Computed values

We ran DFT (PBEsol) on InAlB₂N₄ in I-42m, No. 121 and found that its isotropic shear modulus μ (Hill approximation) is 142.0 GPa, its Young's modulus E in the Hill approximation is 356.1 GPa, its elastic stiffness coefficient c11 is 354.6 GPa, its elastic stiffness coefficient c12 is 177.2 GPa and its elastic stiffness coefficient c13 is 166.0 GPa.
We ran DFT (r2SCAN) on Ca₂Pt₃GaAl₄ in P-4m2, No. 115 and found that its interband contribution to ε_2 at 3 eV is 4.9 and its interband contribution to ε_2 at 5 eV is 6.4.
When Sr₂GdRuO₆ in C2/m, No. 12 is calculated with DFT (r2SCAN), the mean local plus induced spin moment per Gd atom is 6.96 μ_B and the mean local plus induced spin moment per Ru atom is 2.89 μ_B.
We ran r²SCAN + SOC on hole carriers in Tl₄O₃ in P2₁/m, No. 11 (remark: The undoped crystal's own electrons and holes change the coefficient by 10 μV/K or more up to 10¹⁸ per cm³ at 900 K, and the second set's often at heavier doping and lower temperature too. Those values hang on the gap, and on giving electrons and holes the same relaxation time. r2SCAN usually makes a gap too narrow. HSE06 gives these bands a gap of 1.19 eV) and found that its max. power factor/τ (Seebeck magnitude ≥ 100 μV/K, T = 300 K) is 6.6 ×10¹⁰ W/(m K² s).
We ran hybrid DFT (HSE06) on the complex formed by Y-site Hf and a vacant Y site in bixbyite Y₂O₃ (remark: the host may rearrange around Hf_Y–v_Y(+2); the host may rearrange around v_Y(+1)) and found that its pair binding energy ((Hf_Y-Va_Y)•• from Hf_Y• + Va_Y•, energy cost of separating the pair) is 0.11 eV.
When hole carriers in Na₂U₂SiO₈F₂ in I4₁/amd, No. 141 is calculated with r²SCAN + SOC, the 300 K Seebeck coefficient when doped to 1e+18 carriers per cubic centimeter is 568 μV K⁻¹, the 300 K Seebeck coefficient when doped to 1e+19 carriers per cubic centimeter is 371 μV K⁻¹, the 300 K Seebeck coefficient when doped to 1e+20 carriers per cubic centimeter is 185 μV K⁻¹ and the 300 K Seebeck coefficient when doped to 1e+21 carriers per cubic centimeter is 56 μV K⁻¹.
When antisite Sr on the Zr sublattice in Sr₂Zr₇O₁₆ in R-3, No. 148 (site 18f at 0.0 0.37 0.89) is calculated with r²SCAN with HSE06 band edges (remark: further charges may be stable), the E(-2/-1) - E_VBM is 1.21 eV and the E_CBM - E(-2/-1) is 4.46 eV.
When K₂InVBr₆ in P-1, No. 2 is calculated with r²SCAN+U+rVV10, the electron effective mass along a is 0.57 m_0.
When LuCrB₄ in Pbam, No. 55 is calculated with r²SCAN + SOC, the μ_orb of Cr (spins ∥ a) is -0.017 μ_B and the orbital magnetic moment of chromium with spins along the b axis is -0.016 μ_B.
We ran DFT (r2SCAN) on Pd₅Au₂Zn in I4/mmm, No. 139 and found that its perceptual lightness L* is 82, its CIELAB red-green coordinate a* is 2, its CIELAB b* is 7 and its CIE 1976 a,b chroma is 7.
When Cd4SSe2Te in P-4m2 (-0.5% uniaxial strain along [001]) is calculated with hybrid DFT (HSE06), the theoretical E_g^dir is 1.368 eV, the strain energy is 0.578 meV/atom and the stress along the uniaxial loading direction (positive for tension) is -0.139 GPa.
We ran DFT (r2SCAN) on Y2NiZn in Amm2 and found that its ΔE_f is -0.4 eV/atom.
We ran hybrid DFT (HSE06) on VMnZn in I4mm, No. 107 and found that its lowest zone-center optical phonon frequency (negative if imaginary) is 182.8 1/cm.
We ran DFT (r2SCAN) on CsK3Zn2H8 in P-3m1 and found that its energy above the convex hull is 59 meV/atom, its atomization energy per atom is 2.05 eV/atom and its mass per unit volume is 2.33 g/cm^3.
We ran DFT (r2SCAN) on Sc₆Co₂Te in Immm, No. 71 and found that its average QTAIM atomic volume of Sc is 15.4 Å³, its average QTAIM atomic volume of Co is 27.0 Å³ and its average QTAIM atomic volume of Te is 38.4 Å³.
We ran hybrid DFT (HSE06) on SrAg2Al3 in P6/mmm (on the lattice of SrPd2Al3) (remark: without LO-TO splitting) and found that its highest optical phonon frequency at Γ is 355 1/cm.
We ran hybrid DFT (HSE06) on MgGaMoO₄ in Imma, No. 74 and found that its maximum absolute site-projected moment within Mo spheres is 1.60 μ_B.
When a film of ZrSiS(001) on ZrAl₃(001) is calculated with r²SCAN+rVV10, the work per unit area to separate the interface into two free surfaces is 1.27 J/m², the minimum distance across the interface d_min is 2.51 Å and the contact potential difference is 0.64 eV.
We ran r²SCAN with HSE06 band edges on Mg on Be's site in Be2PN3 in Cmc21 (remark: further charges may be stable) and found that its ZPL (e⁻ capture at q = +1) is 5.99 eV, its E_rel (e⁻ capture at q = +1) is 0.73 eV, its average vibrational quantum for electron capture by a centre of charge +1 is 103 meV, its lower limit of the Huang-Rhys parameter for electron capture at q = +1 is 7.1, its classical electron capture barrier for charge state +1 is 9.48 eV and its free-to-bound emission peak (radiative electron capture, initial q = +1) is 5.26 eV.
We ran DFT (PBEsol) on AlB₂N₃ in P3m1, No. 156 (at 2.5 GPa) (remark: without LO-TO splitting) and found that its highest optical phonon frequency at Γ is 1169 1/cm.
We ran r²SCAN+rVV10 on a film of CrO₂(100) on WSi₂(001) and found that its work per unit area to separate the interface into two free surfaces is 3.48 J/m², its minimum distance across the interface d_min is 1.63 Å and its contact potential difference is 1.79 eV.
When Ga3Br5 in P4/mmm is calculated with r²SCAN+rVV10, the total magnetic moment per atom is 0.0 μB/atom.
When S-site N in Th₂S₅ in Pbcn, No. 60 (site 8d at 0.1 0.4 0.15, in the growth that favours it most) is calculated with r²SCAN with HSE06 band edges (remark: further charges may be stable), the E_form at the VBM (q = +3) is 2.85 eV, the E_form at the VBM (q = +2) is 3.03 eV, the E_form at the VBM (q = +1) is 3.05 eV, the E_form at the VBM (q = 0) is 3.33 eV and the E_form at the VBM (q = -1) is 4.00 eV.
When LiInSe₂ in Pna2₁, No. 33 is calculated with r²SCAN and r²SCAN+rVV10 (remark: signs depend on the cell's orientation), the Pockels coefficient r33 is -2.96 pm/V, the Pockels coefficient r23 is 1.64 pm/V, the Pockels coefficient r51 is 1.44 pm/V, the Pockels coefficient r13 is 1.17 pm/V and the Pockels coefficient r42 is 1.15 pm/V.
When F-43m CuCl(110) on F-43m ZnS(110) is calculated with r²SCAN+rVV10 with dielectric-dependent hybrid r²SCAN band edges (remark: not checked against measurements), the E_v(CuCl) - E_v(ZnS) is 0.81 eV and the E_c(CuCl) - E_c(ZnS) is -0.11 eV.
When HfAg₂ in I4/mmm, No. 139 is calculated with DFT (r2SCAN), the theoretical electronic band gap E_g with SOC included is 0.00 eV.
We ran DD-RSH-CAM on a vacant Se site in alpha-GeSe and found that its E(0/+2) - E_VBM is 0.53 eV and its E_CBM - E(0/+2) is 0.81 eV.
When RbSnH in Ama2, No. 40 is calculated with hybrid DFT (HSE06) (remark: without LO-TO splitting), the highest optical phonon frequency at Γ is 1558 1/cm.
When Si3C2Ge in I-4m2 (+1.5% biaxial strain in the (100) plane) is calculated with DFT (r2SCAN), the V/N is 13 Å³/atom.
We ran DFT (r2SCAN) on NiIr₂Se₄ in C2/m, No. 12 (-0.8% uniaxial strain along [001]) and found that its unit-cell edge length a is 12.38 Å, its unit cell dimension b is 3.744 Å, its lattice constant c is 6.389 Å, its mass per unit volume is 9.875 g/cm^3, its mean distance to the closest neighbouring atom is 2.485 Å and its shortest Ir–neighbor distance in the first coordination shell is 2.464 Å.
When a film of BaZrO₃(100) on Ba₂ZnN₂(001), lattice match 3 is calculated with r²SCAN+rVV10, the work per unit area to separate the interface into two free surfaces is 2.41 J/m², the minimum distance across the interface d_min is 2.05 Å and the interface dipole Δ is 2.62 eV.
When Ta₆V₂CrCo₃ in Immm, No. 71 is calculated with MACE-MPA-0 (machine-learned potential), the bulk modulus K is 223 GPa.